First-principles data

| Crystal | Space group | Functional | Result |
|---|---|---|---|
| spinel Mg2GeO4 | - | DFT (PBEsol) | unit cell volume 563.7 Å³; number of formula units Z 8 |
| CuIn3P2Te2 | P-4m2, No. 115 | r2SCAN meta-GGA | unit cell volume (8 atoms) 223.5 Å³ |
| Ba2SSe | R-3m, No. 166 | DFT (PBEsol) | unit cell volume (hexagonal axes) 402.4 Å³; number of atoms in the cell 12 |
| NbW3 | Fm-3m, No. 225 | DFT (PBEsol) | unit cell volume 256.9 Å³; number of formula units Z 4 |